Calculations on Na2BeB2O5 (C2/c) (metal: Na) with r2SCAN yield a reduction limit against Na of 0.27 V, a capacity for Na of the first step of reduction of 196 mAh/g, an oxidation limit against Na of 3.16 V and a capacity for Na of the first step of oxidation of 196 mAh/g.